Simulation summary

compound  space group  theory  calculated E_g^dir − E_g (TASK) [eV]
monoclinic cesium zinc chloride (CsZnCl₃)  C2/m, #12  TASK  0.00